First-principles data

At the DFT-r2SCAN level, Cu7Mn (space group Fm-3m) shows a pressure shift rate of the highest-frequency vibrational mode of 3.8 cm-1/GPa, a γi of the highest-frequency mode of 2.04, a minimum phonon Gruneisen parameter with a low-frequency cutoff of 50 cm-1 of 1.6 and a B0 of 148 GPa.